Calculated properties

Calculations on MoNi2Cu (P-6m2) with PBE yield a unit cell volume (Z = 1) of 50.51 Å³.
With r2SCAN, we obtain for NiSnAs (Pmn21) a volume of the unit cell (Z = 2) of 109.7 Å³ and a volume per atom of 18.28 Å³.
Calculations on WAl2As4 (P1) with r2SCAN+rVV10 yield a cell volume V of 1146 Å³ and a number of formula units Z of 8.
With PET-OMat-S (machine-learned potential), we obtain for Ru2ZnGa (I4/mmm) a unit cell volume of 228.9 Å³, a number of atoms in the cell of 16 and a volume per atom of 14.30 Å³.
With PBEsol, we obtain for hexagonal InGaO3 (P63/mmc) a cell volume (Z = 2) of 115.5 Å³.
With r2SCAN+rVV10, we obtain for Ni4Ag (C2/m) a conventional cell volume of 118.2 Å³ and a number of formula units Z of 2.
With r2SCAN, we obtain for h-W2N3 a unit-cell volume (10 atoms) of 115.3 Å³.
Calculations on CoMnAlO4 (P4122) with r2SCAN+U yield a volume of the conventional unit cell (Z = 4) of 275.5 Å³.
With MACE-MPA-0 (machine-learned potential), we obtain for BAl4As5 (I-4) a cell volume of 427.0 Å³ and a number of formula units Z of 2.
With SevenNet-0 (machine-learned potential), we obtain for Re2Co3Zn (P-3m1) (remark: doubtful: this method may have relaxed the cell to another structure than the given one) a conventional cell volume (Z = 2) of 149.2 Å³.
Calculations on MnFe14Si (Cmmm) with r2SCAN yield a unit cell volume of 375.0 Å³, a number of atoms in the cell of 32 and a volume per atom of 11.72 Å³.
With r2SCAN, we obtain for TlBiO2 (Pmm2) a volume of the unit cell of 250.8 Å³ and a number of atoms in the cell of 12.